{"formula": "TlTiWO5F", "sg": "Ima2, No. 46", "xc": "DFT (r2SCAN)", "formation energy [eV per atom]": -2.4}